Computed values

Within r2SCAN + spin-orbit coupling, In₃AsSe₃ in Pmn2₁, #31 (remark: The undoped crystal's own electrons and holes change the coefficient by 10 μV/K or more up to 10¹⁸ per cm³ at 600 K and up to 10¹⁹ at 900 K, and the second set's often at heavier doping and lower temperature too. Those values, of which some even have their sign reversed, hang on the gap, and on giving electrons and holes the same relaxation time. r2SCAN usually makes a gap too narrow. HSE06 gives these bands a gap of 1.01 eV) is found to have a Seebeck tensor component S_cc at room temperature without doping of -823 μV K⁻¹, a Seebeck tensor component S_cc at 600 K without doping of -430 μV K⁻¹ and a Seebeck tensor component S_cc at 900 K without doping of -309 μV K⁻¹. KSb₅S₈ in Pc, #7 was studied in HSE06+D3, where its theoretical smallest direct band-gap energy E_g,dir equals 2.10 eV. In experiments on it, the optical gap is 1.82 eV (crystalline).